{"compound": "SiSn", "space_group": "P1", "system": "As substituting for Sn (next to 2 Si and 2 Sn), 1 in 16", "method": "r²SCAN", "electronic density of states near the Fermi level (within about 0.4 eV) [states/eV per atom]": 0.193}
{"compound": "Tl3TmSc2Te6", "space_group": "C2/m", "method": "r²SCAN+rVV10", "average electron effective mass [m_e]": 0.82}
{"compound": "cesium potassium indium antimonide Cs2KInSb2", "space_group": "Ibam, no. 72", "method": "r²SCAN+rVV10 shifted to the HSE06 gap", "computed onset–gap separation (E_onset − E_gap) [eV]": 0.17, "direct absorption onset at α = 10 μm⁻¹ [eV]": 1.94, "α_dir(589 nm) [per μm]": 9.9, "theoretical maximum power conversion efficiency of a 0.5 μm thick solar cell from direct absorption [%]": 26.8}
{"compound": "potassium beryllium manganese selenide KBeMnSe3", "space_group": "Cmcm, no. 63", "method": "r²SCAN", "Mn 3d projected DOS at the Fermi level (states/eV per Mn atom)": 0.44, "Se 4p projected DOS at the Fermi level (states/eV per Se atom)": 0.35}
{"compound": "wurtzite-stannite Cu2ZnGeS4", "space_group": "Pmn21", "system": "temperature: 600, bands: hse06, carriers: holes, doping: 19", "method": "r²SCAN's bands fitted to HSE06's (with spin-orbit coupling)", "SOC-included HSE06 gap of the input bands [eV]": 1.77}
{"compound": "Sr-Cu-Zn compound SrCu2Zn3", "space_group": "Cmcm, no. 63", "method": "r²SCAN", "unscreened free-carrier plasma energy ħω_p [eV]": 4.54, "lowest unscreened intraband plasma energy over electric-field directions [eV]": 4.20, "lowest plasmon energy [eV]": 11.24, "quasi-static Q_LSPR (−ε_1/ε_2) at 633 nm": 1.3, "absorptance averaged over the solar spectrum in the opaque limit [%]": 27, "visible transmittance T_vis at a film thickness of 10 nm [%]": 40}
{"compound": "La-Ni-Cu-Ga compound LaNiCuGa5", "space_group": "Imm2, no. 44", "method": "r²SCAN", "shear modulus [GPa]": 46.8, "elastic modulus (E) [GPa]": 120, "Poisson's ratio": 0.29, "density ρ [g/cm3]": 7.41, "bulk modulus [GPa]": 93.2, "universal elastic anisotropy (A_U)": 0.32}
{"compound": "Ti-V-W compound TiVW2", "space_group": "Fm-3m, no. 225", "method": "r²SCAN", "mean atomic volume [Å3/atom]": 15.5}
{"compound": "ordered Sn0.25Si0.25Ge0.5", "space_group": "Pmm2, no. 25", "system": "-0.8% uniaxial strain along [100]", "method": "LDA", "total energy per atom referenced to zero strain [meV/atom]": 0.475, "uniaxial stress σ (positive in tension) [GPa]": -0.790}
{"compound": "strontium bismuth vanadium oxide Sr2BiVO6", "space_group": "Cmc21, no. 36", "system": "at 300 K", "method": "r²SCAN", "lattice thermal conductivity along the a axis [W m⁻¹ K⁻¹]": 1.6, "LTC along the b-axis [W m⁻¹ K⁻¹]": 0.81, "c-axis lattice thermal conductivity [W m⁻¹ K⁻¹]": 2.6}
{"compound": "ordered Ga0.25Al0.75As0.5P0.5", "space_group": "Pm, no. 6", "system": "-1.5% uniaxial strain along [010]", "method": "GFN1-xTB (tight binding)", "mean atomic volume [Å3/atom]": 21.6}
{"compound": "MnCl2", "space_group": "P-3m1", "method": "HSE", "computed direct gap E_g^dir [eV]": 5.27}